## Pd₂Sc₃Si₄ [C2/m, #12]
r2SCAN meta-GGA results
worst-axis resistivity scaling figure of merit ρ_0 × λ: 42.5 ×10⁻¹⁶ Ω m²

## Zr₈Na₁₅ClO₂₄ [Cm, #8]
HSE06 hybrid DFT results
magnetic moment: 0.00 μ_B/atom

## Mn₃MgO₇ [R-3, #148]
r²SCAN+U results
m_n* parallel to the (001) plane: 1.6 m_e
electron m* (∥ c): 2.8 m_e

## CsReO₄ (cesium perrhenate) [Pnma, #62]
r2SCAN meta-GGA results
∂E_g/∂p: 16.3 meV/GPa
theoretical band gap volume deformation potential: -0.26 eV
bulk modulus: 15.8 GPa

## Pt₂DySi [Pnma, #62]
r2SCAN meta-GGA results
E_form: -1.27 eV per atom

## α-Si3N4 [P31c], Si vacancy, site 6c at 0.08 0.51 0, in the growth that favours it most
r²SCAN with HSE06 band edges results
remark: further charges may be stable
formation energy in the +4 charge state with the Fermi level at the valence band maximum: 6.22 eV
formation energy in the +3 charge state with the Fermi level at the valence band maximum: 6.03 eV
formation energy in the +2 charge state with the Fermi level at the valence band maximum: 6.74 eV
formation energy in the +1 charge state with the Fermi level at the valence band maximum: 8.17 eV
formation energy in the 0 charge state with the Fermi level at the valence band maximum: 9.10 eV
formation energy in the -1 charge state with the Fermi level at the valence band maximum: 10.61 eV

## Bi₄CaSrBa₂Cu₄ [C2/m, #12]
SevenNet-0 (machine-learned potential) results
E_form: -0.55 eV per atom

## AlFe₈Hf₃ [R3m, #160]
r²SCAN + spin-orbit coupling results
net spin magnetization: 1.05 T

## SrO₂ (strontium peroxide) [Cmcm, #63], biaxially strained by +1% in the (001) plane
DFT (PBEsol) results
theoretical energy gap: 2.53 eV

## NiMn₂ [Pnma, #62]
r2SCAN meta-GGA results
incompressibility: 114 GPa

## BaZr(BO3)2 [R-3c], (0001) surface, ending in half a plane of Ba over BO3, from the bulk band edges
r2SCAN meta-GGA results
surface IP: 4.40 eV

## La8CoRhAu2 [P2/m]
r2SCAN meta-GGA results
minimum lanthanum–cobalt bond distance d_min: 2.47 angstrom
minimum lanthanum–rhodium bond distance d_min: 2.66 angstrom
minimum lanthanum–gold bond distance d_min: 3.06 angstrom

## Ti₃Hf₂GeO₁₂ [Pc, #7]
r2SCAN meta-GGA results
largest principal value of the r2SCAN BTE lattice thermal conductivity tensor at room temperature: 3.42 W m-1 K-1

## Sc₂SbSe [Pmma, #51]
r2SCAN meta-GGA results
incompressibility: 76 GPa

## InZn₁₂ [I4/mmm, #139]
r2SCAN meta-GGA results
remark: elastically unstable
elastic modulus c11: 74.9 GPa
elastic modulus c12: 84.6 GPa
elastic modulus c13: 70.6 GPa
elastic modulus c33: 77.4 GPa
elastic modulus c44: 28.3 GPa
elastic modulus c66: 11.5 GPa

## VFeEu₂O₆ [P2₁/c, #14]
r²SCAN+U results
magnetization: 0.91 T
electron spin polarisation at ε_F: 100 %